Calculated properties

Calculations on Sc2MgInN (space group P4/mmm, No. 123) with DFT (r2SCAN) yield a ΔE_hull of 65 meV per atom, a cohesive energy (E_coh) of 4.45 eV per atom, a N(E_F) of 0.10 per eV per atom, a γ_band of 1.15 mJ/(mol K²) and a density ρ of 4.69 g/cm³.

Calculations on Mn3Cl7F (space group Cm) with r²SCAN+U+rVV10 yield a ΔE_hull of 46 meV per atom, a N(E_F) of 0.06 per eV per atom, a γ_band of 1.6 mJ/(mol K²) and a density ρ of 3.00 g/cm³.

With r²SCAN+rVV10, we obtain for Tl2MnV2Te6 (space group C2/m) a ΔE_hull of 63 meV per atom, a cohesive energy (E_coh) of 3.44 eV per atom, a N(E_F) of 0.39 per eV per atom, a γ_band of 10.2 mJ/(mol K²), a density ρ of 6.79 g/cm³ and a ΔE_f with SOC of -0.414 eV per atom.

With DFT (r2SCAN), we obtain for Ce2PaHfN4 (space group P2/m, No. 10) a ΔE_hull of 15 meV per atom, a cohesive energy (E_coh) of 6.80 eV per atom, a N(E_F) of 0.63 per eV per atom, a γ_band of 11.84 mJ/(mol K²), a density ρ of 10.56 g/cm³ and a ΔE_f with SOC of -1.825 eV per atom.

With DFT (r2SCAN), we obtain for PuMn2Si2 (space group I4/mmm, No. 139) a ΔE_hull of 0.0 meV per atom, a cohesive energy (E_coh) of 4.36 eV per atom, a N(E_F) of 0.39 per eV per atom, a γ_band of 4.60 mJ/(mol K²), a density ρ of 8.05 g/cm³ and a ΔE_f with SOC of -0.563 eV per atom.

Calculations on Tl5PaS4 (space group C2/m) with r²SCAN+rVV10 yield a ΔE_hull of 73 meV per atom, a cohesive energy (E_coh) of 3.89 eV per atom, a N(E_F) of 0.23 per eV per atom, a γ_band of 5.3 mJ/(mol K²), a density ρ of 8.08 g/cm³ and a ΔE_f with SOC of -0.751 eV per atom.

With r²SCAN+rVV10, we obtain for Nb3Te2 (space group I4/mmm, No. 139) a ΔE_hull of 0.0 meV per atom, a cohesive energy (E_coh) of 5.48 eV per atom, a N(E_F) of 0.51 per eV per atom, a γ_band of 6.00 mJ/(mol K²), a density ρ of 7.86 g/cm³ and a ΔE_f with SOC of -0.415 eV per atom.

Calculations on GdMgAg (space group P-62m) with DFT (r2SCAN) yield a ΔE_hull of 0.0 meV per atom, a N(E_F) of 0.64 per eV per atom, a γ_band of 4.56 mJ/(mol K²) and a density ρ of 6.69 g/cm³.